{"compound": "PbCd3S3Te", "space_group": "R3m, #160", "method": "MACE-MPA-0 (machine-learned potential)", "unit cell volume (hexagonal axes) [Å³]": 728.3, "number of atoms in the cell": 24, "volume per atom [Å³]": 30.35}